Crystal	Space group	System	Functional	Remark	Result	experimental value
MgHgZnTe3	P3m1	(11-20) surface plane, 11.2 Å thick film	GGA-PBE	-	surface ionization energy 5.2 eV	-
wakefieldite (YVO4)	-	(110) surface plane, 10.1 Å thick film	RPBE	-	surface ionization energy 7.4 eV	-
SnS2	-	sheet, two monolayers in the same orientation, sulfur above tin	r2SCAN+D3(BJ)	-	ionization energy 7.1 eV	-
BiSbSe2Te	C2/m	sheet, 2L	PBE+D3(BJ)	-	surface ionization energy 5.2 eV	-
NaCl	-	(110) surface plane, 4.0 Å thick film	LAK	-	surface ionization energy 6.9 eV	NaCl (Fm-3m): surface ionisation energy = 8.54 eV (photoelectric threshold)
ordered In0.5Ga0.5Se	-	sheet, uniaxial ε = +1.6% along the shortest lattice translation	GGA-PBEsol	doubtful	ionization energy 5.9 eV	-
Na3PS4	I-43m	(001) surface plane, 6.9 Å thick film	PBE+D3(BJ)	-	surface ionization energy 6.0 eV	-
Ga2AsCl	Pmn2_1	(100) surface plane, 6.0 Å thick film	LDA	-	surface ionization energy 5.5 eV	-
InGa2As2Sb	P3m1	(11-20) surface plane, 6.4 Å thick film	HSE06+D3(BJ)	-	surface ionization energy 5.3 eV	-
ordered CuIn0.5Al0.5O2	P-3m1	(11-20) surface plane, 4.7 Å thick film	GGA-PBE	-	surface ionization energy 4.6 eV	-
PtSeTe	-	sheet	GGA-PBE	doubtful	ionization energy 5.7 eV	-
Li4OI2	I4/mmm	sheet, 1 monolayer	HSE06@PBE	-	surface ionization energy 6.7 eV	-